DFT results

| Compound | Functional | Unit cell volume [Å³] | Number of atoms in the cell |
|---|---|---|---|
| cubic niobium nitride | DFT-PBE | 86.52 | 8 |